| crystal | symmetry | method | remark | result |
|---|---|---|---|---|
| Cu2CdGeSe3S | Cm | DFT (r2SCAN) | - | lattice thermal conductivity along a at 300 K by the Boltzmann equation in r2SCAN 4.41 W/(m K); lattice thermal conductivity along b at 300 K by the Boltzmann equation in r2SCAN 3.91 W/(m K); lattice thermal conductivity along c at 300 K by the Boltzmann equation in r2SCAN 4.04 W/(m K); free path beyond which half of the heat is carried at 300 K by the Boltzmann equation in r2SCAN 160.3 nm; mean lattice thermal conductivity with one isotope of each element at 300 K by the Boltzmann equation in r2SCAN 4.01 W/(m K); share of the heat-carrying phonons' scattering that is by four-phonon collisions at 300 K by the Boltzmann equation in r2SCAN 15.2 % |
| Ag$_2$ZnSiSe$_2$S$_2$ | C2, monoclinic | DFT (r2SCAN) | - | lattice thermal conductivity along a at 300 K by the Boltzmann equation in r2SCAN 0.60 W/(m K); lattice thermal conductivity along b at 300 K by the Boltzmann equation in r2SCAN 0.65 W/(m K); lattice thermal conductivity along c at 300 K by the Boltzmann equation in r2SCAN 0.75 W/(m K); free path beyond which half of the heat is carried at 300 K by the Boltzmann equation in r2SCAN 4.8 nm; mean lattice thermal conductivity with one isotope of each element at 300 K by the Boltzmann equation in r2SCAN 0.67 W/(m K); share of the heat-carrying phonons' scattering that is by four-phonon collisions at 300 K by the Boltzmann equation in r2SCAN 30.0 % |
| HgGa$_4$As$_4$Se | R3m, rhombohedral | DFT (r2SCAN) | - | lattice thermal conductivity along a at 300 K by the Boltzmann equation in r2SCAN 5.52 W/(m K); lattice thermal conductivity along b at 300 K by the Boltzmann equation in r2SCAN 5.52 W/(m K); lattice thermal conductivity along c at 300 K by the Boltzmann equation in r2SCAN 1.07 W/(m K); free path beyond which half of the heat is carried at 300 K by the Boltzmann equation in r2SCAN 19.5 nm; mean lattice thermal conductivity with one isotope of each element at 300 K by the Boltzmann equation in r2SCAN 4.10 W/(m K); share of the heat-carrying phonons' scattering that is by four-phonon collisions at 300 K by the Boltzmann equation in r2SCAN 18.9 % |
| V$_2$CrMnSi | P2$_1$2$_1$2$_1$, orthorhombic | DFT (r2SCAN) | without scattering by electrons or spins; metallic, and in good metals electrons carry most of the heat; the lattice part leaves out scattering by electrons, so may be too high | lattice thermal conductivity along a at 300 K by the Boltzmann equation in r2SCAN 5.26 W/(m K); lattice thermal conductivity along b at 300 K by the Boltzmann equation in r2SCAN 4.54 W/(m K); lattice thermal conductivity along c at 300 K by the Boltzmann equation in r2SCAN 5.60 W/(m K); mean lattice thermal conductivity with one isotope of each element at 300 K by the Boltzmann equation in r2SCAN 5.15 W/(m K); lattice thermal conductivity in its best direction at 300 K by the Boltzmann equation in r2SCAN 5.60 W/(m K) |
| Y$_2$Sc$_2$Ga$_2$O | I4/mmm, tetragonal | DFT (r2SCAN) | without scattering by electrons; metallic, and in good metals electrons carry most of the heat; the lattice part leaves out scattering by electrons, so may be too high | lattice thermal conductivity along a at 300 K by the Boltzmann equation in r2SCAN 10.79 W/(m K); lattice thermal conductivity along b at 300 K by the Boltzmann equation in r2SCAN 10.79 W/(m K); lattice thermal conductivity along c at 300 K by the Boltzmann equation in r2SCAN 3.91 W/(m K); mean lattice thermal conductivity with one isotope of each element at 300 K by the Boltzmann equation in r2SCAN 8.57 W/(m K); lattice thermal conductivity in its best direction at 300 K by the Boltzmann equation in r2SCAN 10.79 W/(m K) |
| TlMn$_2$S$_4$ | P2/m, monoclinic | DFT (r2SCAN) | without scattering by electrons or spins; metallic, and in good metals electrons carry most of the heat; the lattice part leaves out scattering by electrons, so may be too high | lattice thermal conductivity along a at 300 K by the Boltzmann equation in r2SCAN 1.70 W/(m K); lattice thermal conductivity along b at 300 K by the Boltzmann equation in r2SCAN 2.07 W/(m K); lattice thermal conductivity along c at 300 K by the Boltzmann equation in r2SCAN 0.27 W/(m K); mean lattice thermal conductivity with one isotope of each element at 300 K by the Boltzmann equation in r2SCAN 1.35 W/(m K); lattice thermal conductivity in its best direction at 300 K by the Boltzmann equation in r2SCAN 2.07 W/(m K) |
| CaBe2N2 | I4/mcm | DFT (r2SCAN) | - | lattice thermal conductivity along a at 300 K by the Boltzmann equation in r2SCAN 19.32 W/(m K); lattice thermal conductivity along b at 300 K by the Boltzmann equation in r2SCAN 19.32 W/(m K); lattice thermal conductivity along c at 300 K by the Boltzmann equation in r2SCAN 7.93 W/(m K); free path beyond which half of the heat is carried at 300 K by the Boltzmann equation in r2SCAN 11.9 nm; mean lattice thermal conductivity with one isotope of each element at 300 K by the Boltzmann equation in r2SCAN 15.77 W/(m K); share of the heat-carrying phonons' scattering that is by four-phonon collisions at 300 K by the Boltzmann equation in r2SCAN 15.5 % |
| CuIn$_3$Se$_5$ | P1, triclinic | r²SCAN+rVV10 | - | lattice thermal conductivity along a at 300 K by the Boltzmann equation in r2SCAN 3.06 W/(m K); lattice thermal conductivity along b at 300 K by the Boltzmann equation in r2SCAN 3.20 W/(m K); lattice thermal conductivity along c at 300 K by the Boltzmann equation in r2SCAN 3.58 W/(m K); free path beyond which half of the heat is carried at 300 K by the Boltzmann equation in r2SCAN 79.2 nm; mean lattice thermal conductivity with one isotope of each element at 300 K by the Boltzmann equation in r2SCAN 3.28 W/(m K); share of the heat-carrying phonons' scattering that is by four-phonon collisions at 300 K by the Boltzmann equation in r2SCAN 12.0 % |
| rocksaline MgMoN$_2$ | - | r²SCAN+rVV10 | - | lattice thermal conductivity along a at 300 K by the Boltzmann equation in r2SCAN 70.90 W/(m K); lattice thermal conductivity along b at 300 K by the Boltzmann equation in r2SCAN 70.90 W/(m K); lattice thermal conductivity along c at 300 K by the Boltzmann equation in r2SCAN 32.18 W/(m K); free path beyond which half of the heat is carried at 300 K by the Boltzmann equation in r2SCAN 89.6 nm; mean lattice thermal conductivity with one isotope of each element at 300 K by the Boltzmann equation in r2SCAN 71.57 W/(m K); share of the heat-carrying phonons' scattering that is by four-phonon collisions at 300 K by the Boltzmann equation in r2SCAN 1.6 % |
| cristobalite-type boron arsenate | - | DFT (r2SCAN) | - | lattice thermal conductivity along a at 300 K by the Boltzmann equation in r2SCAN 42.59 W/(m K); lattice thermal conductivity along b at 300 K by the Boltzmann equation in r2SCAN 42.59 W/(m K); lattice thermal conductivity along c at 300 K by the Boltzmann equation in r2SCAN 35.66 W/(m K); free path beyond which half of the heat is carried at 300 K by the Boltzmann equation in r2SCAN 77.8 nm; mean lattice thermal conductivity with one isotope of each element at 300 K by the Boltzmann equation in r2SCAN 40.38 W/(m K); share of the heat-carrying phonons' scattering that is by four-phonon collisions at 300 K by the Boltzmann equation in r2SCAN 10.8 % |